compound & symmetry & system & functional & remark & thermoelectric power at 900 K and a carrier density of 1e+18 cm⁻³ [μV K⁻¹] & thermoelectric power at 900 K and a carrier density of 1e+19 cm⁻³ [μV K⁻¹] & thermoelectric power at 900 K and a carrier density of 1e+20 cm⁻³ [μV K⁻¹] & thermoelectric power at 900 K and a carrier density of 1e+21 cm⁻³ [μV K⁻¹] \\
\hline
YTaO$_4$ & P2$_1$/c & holes & HSE06 + spin-orbit coupling & - & 770 & 572 & 374 & 181 \\
CuAlSiSe4 & I-4 & electrons & HSE06 + spin-orbit coupling & - & -697 & -499 & -305 & -140 \\
Dy$_2$CdGe$_2$ & P4/mbm & n-type carriers & HSE06 & - & 4 & 4 & 4 & 6 \\
Rb$_2$CuTaS$_4$ & Fddd & n-type carriers & r2SCAN + spin-orbit coupling & - & -758 & -560 & -361 & -161 \\
BaAl$_2$Sb$_2$O$_7$ & R32 & holes & HSE06 + spin-orbit coupling & - & 754 & 556 & 359 & 175 \\
Ruddlesden-Popper Sr$_2$HfO$_4$ & - & n-type carriers & r2SCAN + spin-orbit coupling & - & -621 & -423 & -226 & -66 \\
CaAlF5 & P21/c & holes & r2SCAN + spin-orbit coupling & The holes are so heavy that they may hop rather than move in bands, which the calculation assumes & 861 & 663 & 464 & 264 \\
SrCaGeS$_4$ & P2$_1$/m & n-type carriers & r2SCAN + spin-orbit coupling & - & -713 & -515 & -321 & -147 \\